Simulation summary

## MoPtAl2 in P4/mmm, cell parameters taken from MoCuAl2
GGA-PBEsol results
DOS within ~0.2 eV of E_F: 0.730 states/eV per atom
Fermi-surface average of v_F: 3.074 10⁵ m/s

## RbAgNiF6 in P312
r2SCAN+U results
distance to the convex hull: 71 meV per atom
crystallographic density D_x: 3.88 g/cm3